Computed values

| Compound | Symmetry | Method | Result |
|---|---|---|---|
| Bi$_{2}$RuSc$_{3}$Y$_{3}$ | P$\bar{6}$2m, No. 189 | r2SCAN+rVV10 | electron occupation of the 6s subshell per bismuth atom 1.6; bismuth 6s band centre (filled states only, Fermi level at zero) -11.52 eV; electron occupation of the 6p subshell per bismuth atom 3.9; bismuth 6p band centre (filled states only, Fermi level at zero) -3.13 eV |
| beta-CrLi$_{3}$F$_{6}$ | - | r2SCAN+U | electron occupation of the 3d subshell per chromium atom 3.9; Cr 3d-band center vs. VBM (occupied states) -2.08 eV; electron occupation of the 2p subshell per fluorine atom 5.7; F 2p-band center vs. VBM (occupied states) -3.69 eV |
| In$_{2}$Ni$_{3}$Sr | P6/mmm, No. 191 | DFT-r2SCAN | electron occupation of the 3d subshell per nickel atom 9.0; nickel 3d band centre (filled states only, Fermi level at zero) -1.50 eV; electron occupation of the 5s subshell per indium atom 1.3; indium 5s band centre (filled states only, Fermi level at zero) -6.10 eV; electron occupation of the 5p subshell per indium atom 2.6; indium 5p band centre (filled states only, Fermi level at zero) -3.00 eV |
| WZrBaO$_{6}$ | P$\bar{3}$1c, No. 163 | DFT-r2SCAN | electron occupation of the 2p subshell per oxygen atom 4.9; O 2p-band center vs. VBM (occupied states) -2.00 eV |
| Mn$_{5}$(SO$_{3}$)$_{2}$(SO$_{4}$)(OH)$_{4}$·2H$_{2}$O | P2$_{1}$/m, No. 11 | r2SCAN+U | electron occupation of the 2p subshell per oxygen atom 5.0; O 2p-band center vs. VBM (occupied states) -4.75 eV |
| AlInCo$_{2}$Fe$_{2}$Ti$_{2}$ | P$\bar{4}$m2, No. 115 | DFT-r2SCAN | electron occupation of the 5s subshell per indium atom 1.2; indium 5s band centre (filled states only, Fermi level at zero) -6.85 eV; electron occupation of the 5p subshell per indium atom 2.8; indium 5p band centre (filled states only, Fermi level at zero) -3.14 eV; electron occupation of the 3p subshell per aluminum atom 2.7; aluminum 3p band centre (filled states only, Fermi level at zero) -3.13 eV |
| BiGaIn | P2$_{1}$/m, No. 11 | r2SCAN+rVV10 | electron occupation of the 6s subshell per bismuth atom 1.7; bismuth 6s band centre (filled states only, Fermi level at zero) -10.72 eV; electron occupation of the 6p subshell per bismuth atom 3.0; bismuth 6p band centre (filled states only, Fermi level at zero) -2.87 eV |
| Cs$_{2}$U$_{3}$H$_{4}$P$_{6}$O$_{20}$ | C2/m, No. 12 | r2SCAN+U | electron occupation of the 5p subshell per cesium atom 6.0; Cs 5p-band center vs. VBM (occupied states) -7.15 eV; electron occupation of the 6d subshell per uranium atom 1.4; U 6d-band center vs. VBM (occupied states) -5.37 eV; electron occupation of the 5f subshell per uranium atom 2.6; U 5f-band center vs. VBM (occupied states) -0.92 eV |
| Pu | P6$_{3}$/mmc, No. 194 | DFT-r2SCAN | electron occupation of the 6d subshell per plutonium atom 2.1; plutonium 6d band centre (filled states only, Fermi level at zero) -1.56 eV; electron occupation of the 5f subshell per plutonium atom 5.3; plutonium 5f band centre (filled states only, Fermi level at zero) -1.04 eV |
| RuRh2Ga4 | I4/mmm | DFT-r2SCAN | electron occupation of the 4d subshell per ruthenium atom 7.5; ruthenium 4d band centre (filled states only, Fermi level at zero) -2.71 eV; electron occupation of the 4d subshell per rhodium atom 8.4; rhodium 4d band centre (filled states only, Fermi level at zero) -3.14 eV; electron occupation of the 4s subshell per gallium atom 1.0; gallium 4s band centre (filled states only, Fermi level at zero) -7.76 eV |
| Re$_{3}$MgLa$_{5}$O$_{16}$ | P$\bar{1}$, No. 2 | DFT-r2SCAN | electron occupation of the 2p subshell per oxygen atom 4.8; O 2p-band center vs. VBM (occupied states) -4.48 eV |
| Sr2Au4Sn3Ge | P-4m2 | DFT-r2SCAN | electron occupation of the 5d subshell per gold atom 9.7; gold 5d band centre (filled states only, Fermi level at zero) -4.99 eV; electron occupation of the 5s subshell per tin atom 1.6; tin 5s band centre (filled states only, Fermi level at zero) -7.47 eV; electron occupation of the 5p subshell per tin atom 3.2; tin 5p band centre (filled states only, Fermi level at zero) -2.97 eV |
| In$_{2}$ZrSc$_{5}$ | Pbam, No. 55 | DFT-r2SCAN | electron occupation of the 5p subshell per indium atom 2.8; indium 5p band centre (filled states only, Fermi level at zero) -2.05 eV |
| Zn$_{2}$Rh$_{2}$CaB | P4/mmm, No. 123 | DFT-r2SCAN | electron occupation of the 4d subshell per rhodium atom 8.5; rhodium 4d band centre (filled states only, Fermi level at zero) -3.10 eV; electron occupation of the 3d subshell per zinc atom 10; zinc 3d band centre (filled states only, Fermi level at zero) -7.34 eV; electron occupation of the 2p subshell per boron atom 2.5; boron 2p band centre (filled states only, Fermi level at zero) -4.01 eV |
| hexagonal ErH₃ | - | DFT-r2SCAN | electron occupation of the 5d subshell per erbium atom 2.0; erbium 5d band centre (filled states only, Fermi level at zero) -3.96 eV; electron occupation of the 1s subshell per hydrogen atom 1.2; hydrogen 1s band centre (filled states only, Fermi level at zero) -4.27 eV |
| Ga$_{8}$Mn$_{4}$La | I4/mmm, No. 139 | DFT-r2SCAN | electron occupation of the 5d subshell per lanthanum atom 2.4; lanthanum 5d band centre (filled states only, Fermi level at zero) -2.76 eV; electron occupation of the 4f subshell per lanthanum atom 0.2; lanthanum 4f band centre (filled states only, Fermi level at zero) -1.69 eV; electron occupation of the 3d subshell per manganese atom 5.7; manganese 3d band centre (filled states only, Fermi level at zero) -2.78 eV |
| L12 Pd$_{3}$Fe | - | DFT-r2SCAN | electron occupation of the 3d subshell per iron atom 6.3; iron 3d band centre (filled states only, Fermi level at zero) -4.13 eV; electron occupation of the 4d subshell per palladium atom 9.3; palladium 4d band centre (filled states only, Fermi level at zero) -3.00 eV |
| Pu$_{2}$FrCl$_{6}$ | C2/m, No. 12 | r2SCAN+U | electron occupation of the 6d subshell per plutonium atom 1.2; electron occupation of the 5f subshell per plutonium atom 5.6; Pu 5f-band center vs. VBM (occupied states) -1.30 eV; electron occupation of the 3p subshell per chlorine atom 5.4; Cl 3p-band center vs. VBM (occupied states) -5.06 eV |
| cubic Ir$_{2}$CuS$_{4}$ | - | DFT-r2SCAN | electron occupation of the 3d subshell per copper atom 9.7; copper 3d band centre (filled states only, Fermi level at zero) -2.24 eV; electron occupation of the 5d subshell per iridium atom 7.5; iridium 5d band centre (filled states only, Fermi level at zero) -2.94 eV; electron occupation of the 3p subshell per sulfur atom 4.5; sulfur 3p band centre (filled states only, Fermi level at zero) -4.34 eV |
| Cu$_{2}$Tl$_{2}$CsF$_{7}$ | I4/mmm, No. 139 | r2SCAN+U | electron occupation of the 5p subshell per cesium atom 5.9; Cs 5p-band center vs. VBM (occupied states) -5.48 eV; electron occupation of the 6s subshell per thallium atom 1.8; Tl 6s-band center vs. VBM (occupied states) -2.21 eV; electron occupation of the 6p subshell per thallium atom 0.5; Tl 6p-band center vs. VBM (occupied states) -3.04 eV |
| AlRu$_{2}$As | P4/mmm, No. 123 | DFT-r2SCAN | electron occupation of the 4d subshell per ruthenium atom 7.5; ruthenium 4d band centre (filled states only, Fermi level at zero) -2.82 eV; electron occupation of the 3p subshell per aluminum atom 1.9; aluminum 3p band centre (filled states only, Fermi level at zero) -4.63 eV; electron occupation of the 4s subshell per arsenic atom 1.5; arsenic 4s band centre (filled states only, Fermi level at zero) -12.71 eV |
| InPd$_{2}$Dy$_{2}$ | P4/mbm, No. 127 | DFT-r2SCAN | electron occupation of the 5p subshell per indium atom 2.3; indium 5p band centre (filled states only, Fermi level at zero) -2.21 eV |
| Bi$_{2}$ZnSr | Pnma, No. 62 | r2SCAN+rVV10 | electron occupation of the 3d subshell per zinc atom 10; zinc 3d band centre (filled states only, Fermi level at zero) -7.81 eV; electron occupation of the 6s subshell per bismuth atom 1.8; bismuth 6s band centre (filled states only, Fermi level at zero) -10.99 eV; electron occupation of the 6p subshell per bismuth atom 4.1; bismuth 6p band centre (filled states only, Fermi level at zero) -2.46 eV |
| LiRbB$_{2}$Br$_{8}$ | R$\bar{3}$, No. 148 | r2SCAN+rVV10 | electron occupation of the 4p subshell per rubidium atom 6.0; Rb 4p-band center vs. VBM (occupied states) -9.16 eV; electron occupation of the 2p subshell per boron atom 2.2; electron occupation of the 4p subshell per bromine atom 5.3; Br 4p-band center vs. VBM (occupied states) -1.63 eV |
| Sr$_{3}$Na$_{3}$Sb$_{2}$As | P$\bar{6}$2m, No. 189 | r2SCAN+rVV10 | electron occupation of the 4p subshell per arsenic atom 4.8; As 4p-band center vs. VBM (occupied states) -1.15 eV |
| InLa$_{3}$ | P6$_{3}$/mmc, No. 194 | DFT-r2SCAN | electron occupation of the 5d subshell per lanthanum atom 2.3; lanthanum 5d band centre (filled states only, Fermi level at zero) -1.12 eV; electron occupation of the 4f subshell per lanthanum atom 0.1; lanthanum 4f band centre (filled states only, Fermi level at zero) -0.78 eV; electron occupation of the 5s subshell per indium atom 1.1; indium 5s band centre (filled states only, Fermi level at zero) -5.30 eV |
| FeAsO$_{4}$ | Imma, No. 74 | r2SCAN+U | electron occupation of the 3d subshell per iron atom 5.6; Fe 3d-band center vs. VBM (occupied states) -5.77 eV; electron occupation of the 4s subshell per arsenic atom 0.5; As 4s-band center vs. VBM (occupied states) -8.76 eV; electron occupation of the 4p subshell per arsenic atom 1.2; As 4p-band center vs. VBM (occupied states) -4.78 eV |
| IrRb$_{4}$O$_{4}$ | I4/m, No. 87 | DFT-r2SCAN | electron occupation of the 4p subshell per rubidium atom 5.9; Rb 4p-band center vs. VBM (occupied states) -11.47 eV; electron occupation of the 5d subshell per iridium atom 6.7; Ir 5d-band center vs. VBM (occupied states) -3.81 eV; electron occupation of the 2p subshell per oxygen atom 5.1; O 2p-band center vs. VBM (occupied states) -2.92 eV |
| C16H15CdClN2O2S | P-1 | r2SCAN+rVV10 | electron occupation of the 3p subshell per chlorine atom 5.7; Cl 3p-band center vs. VBM (occupied states) -2.49 eV |
| SnNp$_{2}$Cl$_{8}$ | C2/m, No. 12 | r2SCAN+rVV10 | electron occupation of the 3p subshell per chlorine atom 5.4; Cl 3p-band center vs. VBM (occupied states) -3.77 eV |
| C$_{3}$H$_{3}$O$_{3}$N$_{2}$Br | P2$_{1}$/m, No. 11 | r2SCAN+rVV10 | electron occupation of the 2p subshell per nitrogen atom 2.8; N 2p-band center vs. VBM (occupied states) -5.61 eV; electron occupation of the 4p subshell per bromine atom 4.9; Br 4p-band center vs. VBM (occupied states) -2.93 eV |
| Mg$_{4}$P$_{6}$N$_{12}$Te | I$\bar{4}$3m, No. 217 | DFT-r2SCAN | electron occupation of the 5p subshell per tellurium atom 5.4; Te 5p-band center vs. VBM (occupied states) -0.34 eV |